First-principles data

Ca2Au4In3 (Cmce, No. 64) by DFT (r2SCAN) → density of states at the Fermi level 0.39 per eV per atom
Ru4Ir3 (P6_3/m, No. 176) by DFT (r2SCAN) → density of states at the Fermi level 0.76 per eV per atom
LaRu2C2 (Fddd, No. 70) by DFT (r2SCAN) → density of states at the Fermi level 0.51 per eV per atom
Y10PdCd3 (P6_3/mmc, No. 194) by DFT (r2SCAN) → density of states at the Fermi level 0.53 per eV per atom
YMg3Zn (P2_1/m, No. 11) by DFT (r2SCAN) → density of states at the Fermi level 0.55 per eV per atom
MoMnPt2 (P4/mmm) by DFT (r2SCAN) → density of states at the Fermi level 0.38 per eV per atom
Y4Ni3Bi8 (P-4m2) by r2SCAN+rVV10 → density of states at the Fermi level 0.49 per eV per atom
Sr2AuNpS5 (Cmc2_1, No. 36) by DFT (r2SCAN) → density of states at the Fermi level 0.23 per eV per atom
Ag5Au5Zn2 (C2/m, No. 12) by DFT (r2SCAN) → density of states at the Fermi level 0.26 per eV per atom
LaRhCuAl2 (P4/nmm) by DFT (r2SCAN) → density of states at the Fermi level 0.52 per eV per atom
Fe6NiGe (C2/m) by DFT (r2SCAN) → density of states at the Fermi level 0.74 per eV per atom
Y6Bi2SbSe3 (C2/m, No. 12) by r2SCAN+rVV10 → density of states at the Fermi level 0.40 per eV per atom
Sc5Sn3P (P6_3/mcm, No. 193) by DFT (r2SCAN) → density of states at the Fermi level 0.37 per eV per atom
Mn4Pd7Au (P-1, No. 2) by DFT (r2SCAN) → density of states at the Fermi level 0.44 per eV per atom
Yb2GeSe4 (P2_1/m, No. 11) by r2SCAN+rVV10 → density of states at the Fermi level 0.76 per eV per atom
AcMgZn2In (I-4m2) by DFT (r2SCAN) → density of states at the Fermi level 0.48 per eV per atom
Zr3Fe8Co (R3m, No. 160) by DFT (r2SCAN) → density of states at the Fermi level 0.79 per eV per atom
Ti5Rh3 (Im-3m, No. 229) by DFT (r2SCAN) → density of states at the Fermi level 1.18 per eV per atom
Mn4Pt15Ga (P4/mmm, No. 123) by DFT (r2SCAN) → density of states at the Fermi level 0.74 per eV per atom
NiCu4 (R-3m, No. 166) by DFT (r2SCAN) → density of states at the Fermi level 0.40 per eV per atom
MoRuZn (I4mm) by DFT (r2SCAN) → density of states at the Fermi level 0.47 per eV per atom
ScHf2Ni9 (P4/mmm) by DFT (r2SCAN) → density of states at the Fermi level 0.38 per eV per atom
Sr2Pd4ZnGa3 (P-4m2, No. 115) by DFT (r2SCAN) → density of states at the Fermi level 0.45 per eV per atom
AgS4 (C2/m, No. 12) by r2SCAN+rVV10 → density of states at the Fermi level 0.19 per eV per atom
Ta3VCr8 (P3m1, No. 156) by DFT (r2SCAN) → density of states at the Fermi level 0.83 per eV per atom
AuSn4As2 (P-1, No. 2) by r2SCAN+rVV10 → density of states at the Fermi level 0.39 per eV per atom
MgRuPdSn (F-43m, No. 216) by DFT (r2SCAN) → density of states at the Fermi level 0.41 per eV per atom
SrCuZnGe2 (I-4m2) by DFT (r2SCAN) → density of states at the Fermi level 0.22 per eV per atom
La6Al2CO (Fm-3m, No. 225) by DFT (r2SCAN) → density of states at the Fermi level 0.48 per eV per atom
Fe3Rh (Fm-3m, No. 225) by DFT (r2SCAN) → density of states at the Fermi level 0.28 per eV per atom
MgZr2Ga (P4/mmm, No. 123) by DFT (r2SCAN) → density of states at the Fermi level 0.84 per eV per atom
Sc4SnSbN2 (P-6m2, No. 187) by DFT (r2SCAN) → density of states at the Fermi level 0.52 per eV per atom